Simulation summary

[dielectric-dependent PBE0] amorphous Hf₀.₆Si₀.₄O₂ gate dielectric on InP (remark: a learned potential made the glass; this method failed its lab check): computed insulator gap = 7.373 eV
[dielectric-dependent PBE0] amorphous In₀.₈Ta₀.₂O₁.₇ gate dielectric on AlGaAs₂ (remark: a learned potential made the glass; this method failed its lab check): computed insulator gap = 3.548 eV
[dielectric-dependent PBE0] amorphous Al₂Hf₂O₇ gate dielectric on SiGe (remark: a learned potential made the glass; this method failed its lab check): computed insulator gap = 6.642 eV
[dielectric-dependent PBE0] amorphous Si₀.₆Sn₀.₄O₂ gate dielectric on GaN (remark: a learned potential made the glass): computed insulator gap = 6.06 eV
[dielectric-dependent PBE0] amorphous Ga0.9La0.1O1.29N0.14 on 4H-SiC (remark: a learned potential made the glass): computed insulator gap = 4.497 eV